Computed values

We ran r²SCAN+U on MgVO3 [Cmcm, No. 63] (at 600 K) and found that its median free path ℓ of the phonons that carry heat is 20 nm, its median v_g of heat-carrying phonons is 3.8 km s⁻¹ and its κ-weighted median phonon relaxation time is 4.9 ps.